Calculated properties

r2SCAN predicts that cubic IrAg7 (space group Fm-3m, #225) (under biaxial strain of -1.5% in the (001) plane) has a lowest optical phonon at the zone centre (negative if imaginary) of 70.37 cm⁻¹.